r²SCAN gives Hf₂Ru₃Sn (space group P4/mmm, #123) an energy above hull of 92 meV/atom, a cohesive energy of 6.46 eV/atom, a states at Fermi level of 0.23 per eV per atom, an unenhanced Sommerfeld coefficient of 3.24 mJ/(mol K²), a density of 12.91 g/cm³ and a formation energy with spin-orbit coupling of -0.657 eV/atom.
r²SCAN gives CrRh₅As (space group P4/mmm, #123) an energy above hull of 94 meV/atom, a cohesive energy of 5.01 eV/atom, a states at Fermi level of 0.79 per eV per atom, an unenhanced Sommerfeld coefficient of 13.02 mJ/(mol K²) and a density of 10.58 g/cm³.